DFT results

Calculations on Ca2Mo2NO5 (P4/mmm, no. 123) with HSE06 yield a unit cell volume of 119.1 Å³ and a number of atoms in the cell of 10.